According to r²SCAN+rVV10, Al₇Sb₂Te₈ (P1) has a cell volume (Z = 2) of 1073 Å³ and a volume per atom of 31.56 Å³.

According to r²SCAN, InGa3O6 (P-1) has a cell volume (20 atoms) of 227.4 Å³.

At the MACE-MPA-0 (machine-learned potential) level, InCd₂NaS₄ (Cm) shows a cell volume of 430.5 Å³ and a number of formula units Z of 2.

According to r²SCAN, Nb₂TiN₃ (C2/c) has a cell volume of 248.5 Å³ and a number of formula units Z of 4.

At the MACE-MPA-0 (machine-learned potential) level, Al₂GaPdLa (Imm2) shows a cell volume of 204.6 Å³, a number of formula units Z of 2 and a volume per atom of 20.46 Å³.

According to GGA-PBE, TiSiCO6 (P2) has a cell volume (Z = 1) of 123.0 Å³ and a volume per atom of 13.66 Å³.

According to r²SCANh, Sn₈Mg₁₆Ge₈P₃₁N (P1) has a cell volume (64 atoms) of 1468 Å³ and a volume per atom of 22.94 Å³.

At the PW91 level, c-Si shows a cell volume (8 atoms) of 163.3 Å³ and a volume per atom of 20.41 Å³.

At the r²SCAN level, Al₃Hf₂C₄ (P6₃/mmc) shows a cell volume (Z = 2) of 211.1 Å³.

At the r²SCAN level, Rh₃Y₂Si₅ (C2/c) shows a cell volume (Z = 4) of 650.8 Å³.

According to MACE-MPA-0 (machine-learned potential), OsBa₂N₂ (I4/mmm) has a cell volume of 238.8 Å³ and a number of atoms in the cell of 10.

According to r²SCAN+rVV10, Tm3O4Cl (Cmcm) has a cell volume (Z = 4) of 505.9 Å³.

At the r²SCAN level, Mn₆Si (R-3m) (remark: doubtful) shows a cell volume (hexagonal axes) of 289.1 Å³ and a number of formula units Z of 3.

At the GGA-PBEsol level, Sn2Bi2Te5 (Cm) shows a cell volume (18 atoms) of 605.0 Å³.

According to GGA-PBEsol, Pt₄PuGe₁₂ (Im-3) has a cell volume (Z = 2) of 633.4 Å³.

At the WC level, Cu (Fm-3m) shows a cell volume (4 atoms) of 45.22 Å³.

At the r²SCAN+D3(BJ) level, LaSc2LuO6 (P3m1) shows a cell volume (10 atoms) of 126.9 Å³.

At the LDA level, VAs (I41md) shows a cell volume of 114.8 Å³ and a number of atoms in the cell of 8.

At the r²SCAN+rVV10 level, AuRbBr₄ (P2₁/c) shows a cell volume (12 atoms) of 390.8 Å³.

At the PET-OMat-S (machine-learned potential) level, gamma''-Ni₃Nb shows a cell volume (8 atoms) of 99.13 Å³ and a volume per atom of 12.39 Å³.

At the r²SCAN+D4 level, Sb₂N₂H₆Cl₁₀ (P1) shows a cell volume of 418.0 Å³ and a number of formula units Z of 1.

According to MACE-MPA-0 (machine-learned potential), Mg₇CdS₆Se₂ (P3m1) has a cell volume of 393.8 Å³ and a number of atoms in the cell of 16.

At the r²SCAN level, GaAu₆Zr (C2/m) shows a cell volume of 283.5 Å³, a number of formula units Z of 2 and a volume per atom of 17.72 Å³.

At the PET-OMat-S (machine-learned potential) level, RhCo2 (P-3m1) shows a cell volume (3 atoms) of 36.60 Å³.